DFT results

* Sm3Os4Ge13 [Pm-3n]: r2SCAN (remark: 4f levels left out) computed E_gap with SO coupling 0.00 eV
* CaAuBi [R3m]: HSE06 computed E_gap with SO coupling 0.00 eV
* ordered La3PTe0.5Se1.5 [C2/m]: HSE06 computed E_gap with SO coupling 0.00 eV
* NbW8 [I4/mmm]: r2SCAN computed E_gap with SO coupling 0.00 eV
* Ca7Sn3O2 [Cmmm]: HSE06 computed E_gap with SO coupling 0.00 eV
* Zn16Ge16AsN31 [P1]: HSE06 computed E_gap with SO coupling 2.48 eV
* AgAu2 [I4_1/amd]: r2SCAN computed E_gap with SO coupling 0.00 eV
* Ba2Ga5Sn3 [C2/c]: r2SCAN computed E_gap with SO coupling 0.00 eV
* LaAl4Cm3O12 [R32]: HSE06 computed E_gap with SO coupling 5.14 eV
* Ba6Sr3Pt [Cmcm]: r2SCAN computed E_gap with SO coupling 0.00 eV
* SrZrBi2 [R-3m]: HSE06 computed E_gap with SO coupling 0.00 eV
* Ta3Ru [Immm]: r2SCAN computed E_gap with SO coupling 0.00 eV
* SrPtAuBi2 [P21/m]: r²SCAN+rVV10 computed E_gap with SO coupling 0.00 eV
* Nb2O5 [P-1]: HSE06 computed E_gap with SO coupling 3.76 eV; vs expt.: Nb2O5 (amorphous): band gap = 3.4 eV
* Hf2Ti3Ga4 [P2_1/c]: r2SCAN computed E_gap with SO coupling 0.00 eV
* Ta5VW6 [Immm]: r2SCAN computed E_gap with SO coupling 0.00 eV
* PdAu5Bi4 [I4]: r2SCAN computed E_gap with SO coupling 0.00 eV
* Pb0.745Ca0.255S [Fm-3m], random alloy: HSE06 computed E_gap with SO coupling 1.22 eV
* Gd6BiO12 [R-3]: r2SCAN computed E_gap with SO coupling 0.00 eV
* CuTe3 [R-3m]: r²SCAN+rVV10 computed E_gap with SO coupling 0.00 eV
* TaCoRuCu [Pmmm]: r2SCAN computed E_gap with SO coupling 0.00 eV
* Nd2EuS4 [I-42d]: HSE06 (remark: 4f levels left out) computed E_gap with SO coupling 1.39 eV
* Zn0.375Cd0.625GeP2 [I-42d], substitutionally disordered alloy: HSE06 computed E_gap with SO coupling 1.81 eV
* Ba0.5Sr0.5WO4 [I4_1/a], substitutionally disordered alloy: HSE06 computed E_gap with SO coupling 6.17 eV, computed E_g bowing factor 0.04 eV